| Compound | Space group | Method | DOS at the Fermi level [per eV per atom] |
|---|---|---|---|
| CrFe2Rh9 | P4/mmm | r²SCAN | 0.82 |
| monoclinic Fe2As3Se | Pm | r²SCAN | 0.20 |
| tetragonal Al8Fe4Sc | I4/mmm | r²SCAN | 0.45 |
| cubic SnInRu2 | Fm-3m | r²SCAN | 0.32 |
| tetragonal Sn4ZnMg3Ba2 | P-4m2 | r²SCAN | 0.21 |
| tetragonal InAu4Zr5 | P4/mmm | r²SCAN | 0.87 |
| fluorite-type PtAl2 | Fm-3m | r²SCAN | 0.38 |
| cubic Fe4MgP12 | Im-3 | r²SCAN | 0.37 |
| tetragonal InMg4Y5 | P4/mmm | r²SCAN | 0.86 |
| orthorhombic GaV3C | Cmcm | r²SCAN | 0.54 |
| FeRhPt6 | P4/mmm | r²SCAN | 0.99 |
| Heusler InAg2Li | - | r²SCAN | 0.27 |
| Mg3Rh2PtIn3 | P-62m | r²SCAN | 0.40 |
| MgPt2Au | I4/mmm | r²SCAN | 0.39 |
| tetragonal AgIr4La2Ge3 | P-4m2 | r²SCAN | 0.48 |
| tetragonal Zn2Rh4TiSi | P4/mmm | r²SCAN | 0.23 |
| orthorhombic CuNiFe2 | Pmmm | r²SCAN | 0.48 |
| rhombohedral Al3VHf2 | R-3m | r²SCAN | 0.26 |
| orthorhombic TaScP | Pnma | r²SCAN | 0.39 |
| orthorhombic InScCa | Pnma | r²SCAN | 0.025 |
| orthorhombic Zr2CoLaN4 | Cmcm | r²SCAN | 0.17 |
| tetragonal Sn2Ti4N | I4/mmm | r²SCAN | 0.74 |
| orthorhombic Al3Fe2La | Cmcm | r²SCAN | 0.57 |
| Ti2FeAl | P4/mmm | r²SCAN | 0.62 |
| rhombohedral Ga2Ag2Mg | R-3m | r²SCAN | 0.27 |
| orthorhombic OsGdB4 | Pbam | r²SCAN | 0.14 |
| orthorhombic SnHgCu2Te2S2 | Fmm2 | r²SCAN+rVV10 | 0.037 |
| rhombohedral Ni2Ac2Se | R-3m | r²SCAN+rVV10 | 0.82 |
| tetragonal AuMg8 | I4/mmm | r²SCAN | 0.36 |
| Ca2Pt4Sn3Sb | P-4m2 | r²SCAN | 0.41 |
| tetragonal Au4Pt2Ca | I4/mmm | r²SCAN | 0.38 |
| cubic InLa7 | Fm-3m | r²SCAN | 1.20 |